DFT results

SbTe2 (space group P-3m1) / r²SCAN+rVV10 / interband ε_2 at 3 eV: 25 / interband ε_2 at 5 eV: 3.2
Cu3Au-type ZrIr3 / r2SCAN meta-GGA / interband ε_2 at 0.5 eV: 35 / interband ε_2 at 0.75 eV: 38 / interband ε_2 at 1 eV: 33 / interband ε_2 at 1.25 eV: 44 / interband ε_2 at 1.5 eV: 24 / interband ε_2 at 2 eV: 21
ZrGeSb (space group P4/nmm) / r2SCAN meta-GGA / interband ε_2 at 0.5 eV: 15 / interband ε_2 at 0.75 eV: 13 / interband ε_2 at 1 eV: 14 / interband ε_2 at 1.25 eV: 14 / interband ε_2 at 1.5 eV: 15 / interband ε_2 at 2 eV: 21
Ca2Zn2Si3 (space group Cmcm) / r2SCAN meta-GGA / interband ε_2 at 0.5 eV: 37 / interband ε_2 at 0.75 eV: 20 / interband ε_2 at 1 eV: 16 / interband ε_2 at 1.25 eV: 17 / interband ε_2 at 1.5 eV: 18 / interband ε_2 at 2 eV: 17